We ran r²SCAN on Pt<sub>3</sub>RhSr<sub>2</sub>Sb<sub>4</sub> (P-4m2) and found that its unscreened free-electron (Drude) plasma energy is 4.05 eV, its lowest unscreened intraband plasma energy over electric-field directions is 2.48 eV, its lowest plasmon energy is 13.83 eV, its −Re(ε)/Im(ε) at a wavelength of 633 nm is 0.24, its solar absorptance of an opaque sample is 43 % and its visible light transmittance of a 10 nm film is 39 %.